| Compound | Symmetry | System | Theory | Remark | Result |
|---|---|---|---|---|---|
| orthorhombic Ba₃SnS₄ | Pmm2, #25 | 6 GPa | GGA-PBEsol | - | volume per atom 26 Å³ per atom |
| hexagonal Eu₄N₂BrCl | P6̄m2, #187 | - | r²SCAN | - | μ_0M_s 1.88 T; spin polarization ratio at the Fermi level 100 % |
| tetragonal Ba₂ZnN₂(110) contacted by monoclinic Co₂Al₉(001) | - | - | r2SCAN+rVV10 with HSE06 band edges | this method failed a lab check: a barrier's change between two metals on one substrate | Schottky barrier Φn 0.0402 eV; Schottky barrier Φp 1.14 eV |
| Be7SnTe8 | P3m1 | - | r2SCAN+rVV10 | - | incompressibility 56 GPa |